compound; symmetry; method; result
ZnTeO3 (zinc tellurite); #62; r2SCAN+rVV10; "volume of the conventional unit cell 240.2 Å³; number of atoms in the cell 20"
Ba2IrCl; #166; r2SCAN+rVV10; "volume of the conventional unit cell (hexagonal axes) 388.2 Å³; number of formula units Z 3"
ordered Na0.5Li0.5VCl3; #146; DFT-r2SCAN; "volume of the conventional unit cell (hexagonal axes) 632.4 Å³; number of atoms in the cell 30"
SrRh4P3; #123; DFT-r2SCAN; "volume of the conventional unit cell 133.1 Å³; number of formula units Z 1"
LaPdGeN; P4/nmm; DFT-r2SCAN; "volume of the conventional unit cell 140.5 Å³; number of atoms in the cell 8"
LiAcSiS4; #144; HSEsol; "volume of the conventional unit cell 471.9 Å³; number of atoms in the cell 21"
Pt2AgCu4Al3; Cm; MACE-MPA-0 (machine-learned potential); "volume of the conventional unit cell (Z = 2) 301.8 Å³; volume per atom 15.09 Å³"
ordered ZnS0.5Se0.5; #156; DFT-PBEsol; "volume of the conventional unit cell 249.5 Å³; number of atoms in the cell 12"